cubic AlCr$_{4}$Se$_{8}$ (F-43m, no. 216) / DFT (r2SCAN) / constant-volume heat capacity at 50 K 90 J/(mol K) / constant-volume heat capacity at 100 K 198 J/(mol K) / constant-volume heat capacity at 200 K 280 J/(mol K) / constant-volume heat capacity at 298 K 303 J/(mol K) / constant-volume heat capacity at 600 K 318 J/(mol K) / constant-volume heat capacity at 1000 K 322 J/(mol K)
cubic Ca$_{3}$PbF$_{8}$ (Pm-3m, no. 221) / DFT (r2SCAN) / direction-averaged CLTE at 300 K 17.57 10⁻⁶/K / mode-averaged Grüneisen parameter at T = 300 K 1.788 / C$_{P}$(T = 300 K) 274.8 J/(mol K) / entropy (298.15 K) 307.7 J/(mol K)
Ag4RuO5 (P-1) / PET-OMat, harmonic, at constant volume, on a structure that the potential relaxed and DFT didn't / constant-volume heat capacity C$_{V}$ at 298 K (MLIP, harmonic approximation) 214 J/(mol K)
YNi4Au8 (I4/mmm) / DFT (r2SCAN) / ΔE$_{hull}$ 41 meV/atom / cohesive energy (E$_{coh}$) 4.06 eV/atom / total density of states (TDOS) at E$_{F}$ 0.53 per eV per atom / γ$_{bare}$ 16.2 mJ/(mol K²) / density 14.96 g/cm3 / formation energy per atom including spin-orbit coupling -0.216 eV/atom
trigonal AgPdIrO$_{6}$ (P-31c, no. 163) / DFT (r2SCAN) / ΔE$_{hull}$ 72 meV/atom / cohesive energy (E$_{coh}$) 3.92 eV/atom / total density of states (TDOS) at E$_{F}$ 0.24 per eV per atom / γ$_{bare}$ 5.04 mJ/(mol K²) / density 7.82 g/cm3 / formation energy per atom including spin-orbit coupling -0.476 eV/atom
tetragonal BaPdGe$_{3}$ (I4mm, no. 107) / DFT (r2SCAN) / ΔE$_{hull}$ 0.0 meV/atom / cohesive energy (E$_{coh}$) 4.14 eV/atom / total density of states (TDOS) at E$_{F}$ 0.35 per eV per atom / γ$_{bare}$ 4.10 mJ/(mol K²) / density 7.03 g/cm3
monoclinic BaMg$_{6}$Au$_{3}$ (P2$_{1}$/m, no. 11) / DFT (r2SCAN) / ΔE$_{hull}$ 58 meV/atom / cohesive energy (E$_{coh}$) 2.72 eV/atom / total density of states (TDOS) at E$_{F}$ 0.43 per eV per atom / γ$_{bare}$ 10.1 mJ/(mol K²) / density 6.18 g/cm3 / formation energy per atom including spin-orbit coupling -0.474 eV/atom
TaAg2Au8 (Immm) / DFT (r2SCAN) / ΔE$_{hull}$ 98 meV/atom / cohesive energy (E$_{coh}$) 3.71 eV/atom / total density of states (TDOS) at E$_{F}$ 0.39 per eV per atom / γ$_{bare}$ 10.1 mJ/(mol K²) / density 16.21 g/cm3 / formation energy per atom including spin-orbit coupling 0.014 eV/atom
VZn2Ga (P4/mmm) / PBEsol+DMFT / electronic specific heat coefficient C$_{el}$/T 4.468 mJ/(mol K²)
orthorhombic CaMg$_{14}$Sn (Amm2, no. 38) / DFT (r2SCAN) / ΔE$_{hull}$ 84 meV/atom / cohesive energy (E$_{coh}$) 1.87 eV/atom / total density of states (TDOS) at E$_{F}$ 0.42 per eV per atom / γ$_{bare}$ 16.0 mJ/(mol K²) / density 2.20 g/cm3 / formation energy per atom including spin-orbit coupling -0.037 eV/atom
rhombohedral Ce$_{2}$Fe$_{17}$C$_{3}$ (R-3m, no. 166) / DFT (r2SCAN) / ΔE$_{hull}$ 60 meV/atom / cohesive energy (E$_{coh}$) 5.03 eV/atom / total density of states (TDOS) at E$_{F}$ 0.63 per eV per atom / γ$_{bare}$ 32.6 mJ/(mol K²) / density 7.52 g/cm3
orthorhombic Ca$_{3}$CrN$_{3}$ (Cmcm, no. 63) / DFT (r2SCAN) / S$_{vib}$(50 K) 5.6 J/(mol K) / S$_{vib}$(100 K) 30.1 J/(mol K) / S$_{vib}$(200 K) 92.4 J/(mol K) / S$_{vib}$(298 K) 144.2 J/(mol K) / S$_{vib}$(600 K) 252.0 J/(mol K) / S$_{vib}$(1000 K) 337.4 J/(mol K)
tetragonal La$_{2}$Co$_{3}$ZnGe$_{4}$ (P-4m2, no. 115) / DFT (r2SCAN) / ΔE$_{hull}$ 49 meV/atom / cohesive energy (E$_{coh}$) 4.40 eV/atom / total density of states (TDOS) at E$_{F}$ 0.62 per eV per atom / γ$_{bare}$ 14.5 mJ/(mol K²) / density 7.61 g/cm3
Ag3PtI2Br6 (C2/m) / r²SCAN+rVV10 / ΔE$_{hull}$ 39 meV/atom / cohesive energy (E$_{coh}$) 2.60 eV/atom / total density of states (TDOS) at E$_{F}$ 0.59 per eV per atom / γ$_{bare}$ 16.6 mJ/(mol K²) / density 6.25 g/cm3 / formation energy per atom including spin-orbit coupling -0.315 eV/atom
triclinic BaMo(BO$_{3}$)$_{2}$ (P-1, no. 2) / r²SCAN+U / constant-volume heat capacity at 50 K 35 J/(mol K) / constant-volume heat capacity at 100 K 76 J/(mol K) / constant-volume heat capacity at 200 K 129 J/(mol K) / constant-volume heat capacity at 298 K 162 J/(mol K) / constant-volume heat capacity at 600 K 213 J/(mol K) / constant-volume heat capacity at 1000 K 234 J/(mol K)
orthorhombic ZrAgAu (Imm2, no. 44) / DFT (r2SCAN) / ΔE$_{hull}$ 40 meV/atom / cohesive energy (E$_{coh}$) 4.35 eV/atom / total density of states (TDOS) at E$_{F}$ 0.50 per eV per atom / γ$_{bare}$ 3.54 mJ/(mol K²) / density 11.74 g/cm3 / formation energy per atom including spin-orbit coupling -0.378 eV/atom
tetragonal ZnGa (P4/mmm, no. 123) / DFT (r2SCAN) / ΔE$_{hull}$ 104 meV/atom / cohesive energy (E$_{coh}$) 2.05 eV/atom / total density of states (TDOS) at E$_{F}$ 0.31 per eV per atom / γ$_{bare}$ 1.48 mJ/(mol K²) / density 7.07 g/cm3
CaZn11 (I41/amd) / DFT (r2SCAN) / constant-volume heat capacity at 50 K 104 J/(mol K) / constant-volume heat capacity at 100 K 214 J/(mol K) / constant-volume heat capacity at 200 K 272 J/(mol K) / constant-volume heat capacity at 298 K 287 J/(mol K) / constant-volume heat capacity at 600 K 296 J/(mol K) / constant-volume heat capacity at 1000 K 298 J/(mol K)
rhombohedral RhPt$_{4}$ (R-3m, no. 166), (0001) slab, film thickness 11.2 Å / PBEsol+DMFT / electronic specific heat coefficient C$_{el}$/T 26.870 mJ/(mol K²)
Sc4Bi3Te (Cmmm) / r²SCAN+rVV10 / constant-volume heat capacity at 50 K 80.8 J/(mol K) / constant-volume heat capacity at 100 K 146.4 J/(mol K) / constant-volume heat capacity at 200 K 183.2 J/(mol K) / constant-volume heat capacity at 298 K 192.0 J/(mol K) / constant-volume heat capacity at 600 K 197.6 J/(mol K) / constant-volume heat capacity at 1000 K 199.2 J/(mol K)
tetragonal Ta$_{2}$RuPtSn$_{2}$ (I-42d, no. 122) / DFT (r2SCAN) / S$_{vib}$(50 K) 18.6 J/(mol K) / S$_{vib}$(100 K) 68.4 J/(mol K) / S$_{vib}$(200 K) 150.6 J/(mol K) / S$_{vib}$(298 K) 205.8 J/(mol K) / S$_{vib}$(600 K) 307.8 J/(mol K) / S$_{vib}$(1000 K) 383.4 J/(mol K)
CdFeTeO6 (P42nm) / r²SCAN+U / ΔE$_{hull}$ 141 meV/atom / total density of states (TDOS) at E$_{F}$ 0.27 per eV per atom / γ$_{bare}$ 5.67 mJ/(mol K²) / density 6.11 g/cm3 / formation energy per atom including spin-orbit coupling -1.208 eV/atom
Hf3ZrFe8 (R3m) / PBEsol+DMFT / electronic specific heat coefficient C$_{el}$/T 135.6 mJ/(mol K²)
Co4Si3 (Pnma) / PET-OMat, harmonic, at constant volume, on a structure that the potential relaxed and DFT didn't / constant-volume heat capacity C$_{V}$ at 298 K (MLIP, harmonic approximation) 154.0 J/(mol K)